First-principles data

r2SCAN+rVV10 with HSE06 band edges run on P21/c Ba3P14(011) on P63/mmc MoSe2(0001) finished: valence band offset ΔE_v (positive if lower in MoSe₂) = -0.331 eV, conduction band offset ΔE_c (positive if lower in MoSe₂) = 0.702 eV
r2SCAN+rVV10 with HSE06 band edges run on P-4m2 CdZnTe₂ (112) [zincblende (110)]/Ima2 Sr₂In₂O₅ (100) finished: valence band offset ΔE_v (positive if lower in Sr₂In₂O₅) = 1.16 eV, conduction band offset ΔE_c (positive if lower in Sr₂In₂O₅) = 0.40 eV
r2SCAN+rVV10 with HSE06 band edges run on P-4m2 HgCdTe₂ (001) [zincblende (100)]/Imm2 SrSi₆N₈ (100) finished: valence band offset ΔE_v (positive if lower in SrSi₆N₈) = 1.30 eV, conduction band offset ΔE_c (positive if lower in SrSi₆N₈) = -2.70 eV
r2SCAN+rVV10 with HSE06 band edges run on I-42m Cu₂CdSnS₄ (001)/Fm-3m CdF₂ (110) finished: valence band offset ΔE_v (positive if lower in CdF₂) = 3.54 eV, conduction band offset ΔE_c (positive if lower in CdF₂) = -0.610 eV
r2SCAN+rVV10 with HSE06 band edges run on P6₃mc BeO (10-10)/R-3 MgPdF₆ (11-20), coincidence cell 3 finished: valence band offset ΔE_v (positive if lower in MgPdF₆) = 1.97 eV, conduction band offset ΔE_c (positive if lower in MgPdF₆) = 7.33 eV
r2SCAN+rVV10 with HSE06 band edges run on P4₂/nmc HfO₂ (100)/Pnma YF₃ (010) finished: valence band offset ΔE_v (positive if lower in YF₃) = 2.42 eV, conduction band offset ΔE_c (positive if lower in YF₃) = -1.59 eV
r2SCAN+rVV10 with HSE06 band edges run on P4₃2₁2 ZnP₂ (001)/F-43m ZnTe (110) finished: valence band offset ΔE_v (positive if lower in ZnTe) = -0.21 eV, conduction band offset ΔE_c (positive if lower in ZnTe) = -0.12 eV
r2SCAN+rVV10 with HSE06 band edges run on Amm2 BaTiO₃ (010)/Fd-3m Si (110), coincidence cell 3 finished: valence band offset ΔE_v (positive if lower in Si) = -3.03 eV, conduction band offset ΔE_c (positive if lower in Si) = -0.631 eV
r2SCAN+rVV10 with HSE06 band edges run on P4₂/mnm MgF₂ (101)/R3m MoS₂ (0001) finished: valence band offset ΔE_v (positive if lower in MoS₂) = -4.65 eV, conduction band offset ΔE_c (positive if lower in MoS₂) = 3.58 eV
r2SCAN+rVV10 with HSE06 band edges run on R-3 CrGeTe3(0001) on P-3m1 ZrSe2(0001) finished: valence band offset ΔE_v (positive if lower in ZrSe₂) = 0.318 eV
r2SCAN+rVV10 with HSE06 band edges run on 4H SiC(11-20) on P63mc AlN(11-20) finished: valence band offset ΔE_v (positive if lower in AlN) = 2.00 eV, conduction band offset ΔE_c (positive if lower in AlN) = -0.50 eV
r2SCAN+rVV10 with HSE06 band edges run on P-3m1 Ag2BaS2(0001) on R-3c Ga2O3(0001) finished: valence band offset ΔE_v (positive if lower in Ga₂O₃) = 1.03 eV, conduction band offset ΔE_c (positive if lower in Ga₂O₃) = -1.62 eV
r2SCAN+rVV10 with HSE06 band edges run on Cmce Bi2TeO6(010) on Fm-3m Cs2PbCl6(100) finished: valence band offset ΔE_v (positive if lower in Cs₂PbCl₆) = 0.64 eV, conduction band offset ΔE_c (positive if lower in Cs₂PbCl₆) = 1.19 eV
r2SCAN+rVV10 with HSE06 band edges run on P3221 SiO2(01-11) on Pbcm CaNb2O4(011) finished: valence band offset ΔE_v (positive if lower in CaNb₂O₄) = -4.44 eV, conduction band offset ΔE_c (positive if lower in CaNb₂O₄) = 1.33 eV
r2SCAN+rVV10 with HSE06 band edges run on P-4m2 AlGaAs₂ (112) [zincblende (110)]/I-42d ZnSiAs₂ (110), coincidence cell 3 (remark: not checked against measurements) finished: valence band offset ΔE_v (positive if lower in ZnSiAs₂) = -0.11 eV, conduction band offset ΔE_c (positive if lower in ZnSiAs₂) = -0.05 eV
r2SCAN+rVV10 with HSE06 band edges run on R-3c AlF₃ (01-12)/R3m Sb₂TeSe₂ (0001) finished: valence band offset ΔE_v (positive if lower in Sb₂TeSe₂) = -8.34 eV, conduction band offset ΔE_c (positive if lower in Sb₂TeSe₂) = 1.90 eV
r2SCAN+rVV10 with HSE06 band edges run on Fddd Sc₂S₃ (001)/Fd-3m ZnAl₂S₄ (110) finished: valence band offset ΔE_v (positive if lower in ZnAl₂S₄) = 0.94 eV, conduction band offset ΔE_c (positive if lower in ZnAl₂S₄) = -0.54 eV
r2SCAN+rVV10 with HSE06 band edges run on P6₃/mmc MoSe₂ (0001)/Pmc2₁ ScAlN₂ (100) [wurtzite (11-20)] finished: valence band offset ΔE_v (positive if lower in ScAlN₂) = -0.689 eV, conduction band offset ΔE_c (positive if lower in ScAlN₂) = -3.50 eV
r2SCAN+rVV10 with HSE06 band edges run on P6₃/mmc BN (0001)/Pnma BaSi₂O₅ (100) finished: valence band offset ΔE_v (positive if lower in BaSi₂O₅) = -0.365 eV, conduction band offset ΔE_c (positive if lower in BaSi₂O₅) = -1.53 eV
r2SCAN+rVV10 with HSE06 band edges run on F-43m BAs (111)B/P6₃/mmc InGaO₃ (10-10), coincidence cell 2 finished: valence band offset ΔE_v (positive if lower in InGaO₃) = 3.47 eV, conduction band offset ΔE_c (positive if lower in InGaO₃) = 1.93 eV
r2SCAN+rVV10 with HSE06 band edges run on F-43m LiZnP (110)/Fd-3m Si (100), coincidence cell 4 finished: valence band offset ΔE_v (positive if lower in Si) = -0.231 eV, conduction band offset ΔE_c (positive if lower in Si) = 0.506 eV
r2SCAN+rVV10 with HSE06 band edges run on Pna2₁ ZnGeN₂ (100)/P-3m1 Hf₂N₂S (0001) finished: valence band offset ΔE_v (positive if lower in Hf₂N₂S) = -0.836 eV, conduction band offset ΔE_c (positive if lower in Hf₂N₂S) = 0.678 eV
r2SCAN+rVV10 with HSE06 band edges run on Pm-3m Rb₃AuO (110)/P2₁/c Ba₂TiO₄ (10-1) finished: valence band offset ΔE_v (positive if lower in Ba₂TiO₄) = 1.89 eV, conduction band offset ΔE_c (positive if lower in Ba₂TiO₄) = -2.90 eV
r2SCAN+rVV10 with HSE06 band edges run on R-3m KNdTe2(10-11) on P-3m1 BaMg2P2(10-11) (remark: 4f levels left out) finished: valence band offset ΔE_v (positive if lower in BaMg₂P₂) = -0.82 eV, conduction band offset ΔE_c (positive if lower in BaMg₂P₂) = -0.99 eV